Simulation summary

Crystal, Symmetry, Case, Theory, Remark, Result
MgSc2In intermetallic, Cmcm, -, PBEsol, without LO-TO splitting, highest zone-center phonon frequency 286 cm-1
hexagonal GaN, -, Ge–vacancy complex (Ge_Ga–V_N), HSE06, -, binding energy (positive if they attract) (Fermi level at the valence band's top) -1.39 eV; binding energy (positive if they attract) (Fermi level at mid-gap) -0.54 eV; binding energy (positive if they attract) (Fermi level at the conduction band's bottom) 1.09 eV; binding energy (positive if they attract) (between neutral defects) 1.09 eV
Al4PAs2Sb, P-4m2, -, HISS, doubtful, hole mass (harmonic mean over directions) 0.290 m_e
BaSi2P2, P42mc, -, HSE06 + spin-orbit coupling, -, undoped Seebeck coefficient (900 K) 89 μV/K
P42/mnm SnO2(100) on Pnma YF3(111), -, -, r2SCAN+rVV10, -, work of separation 1.34 J/m²; shortest distance across 2.08 Å; interface dipole 0.777 eV
Y3Ru2Au, P4/mmm, "+3% uniaxial strain along [100], other dimensions held", PBEsol, -, lowest optical phonon at the zone centre (negative if imaginary) 54.92 cm⁻¹
CdAlPS, R3m, -, MACE-MPA-0+D3(BJ) (machine-learned potential), -, formation energy -0.63 eV/atom
Yb2Pt2Pb intermetallic, P4/mbm, -, r2SCAN, -, reflectance (450 nm) 55 %; reflectance (550 nm) 54 %; reflectance (633 nm) 56 %; reflectance (650 nm) 57 %